{"formula": "TlAgCd2F4Cl2", "sg": "I4mm", "case": "at 1 GPa", "xc": "r²SCAN", "lowest optical phonon at the zone centre (negative if imaginary) [cm⁻¹]": -75.37}